Computed values

LaRuZn4 (Pmma) / DFT-r2SCAN / imaginary dielectric function ε<sub>2</sub> (interband only) at 0.5 eV: 78 / imaginary dielectric function ε<sub>2</sub> (interband only) at 0.75 eV: 59 / imaginary dielectric function ε<sub>2</sub> (interband only) at 1 eV: 33 / imaginary dielectric function ε<sub>2</sub> (interband only) at 1.25 eV: 27 / imaginary dielectric function ε<sub>2</sub> (interband only) at 1.5 eV: 23 / imaginary dielectric function ε<sub>2</sub> (interband only) at 2 eV: 14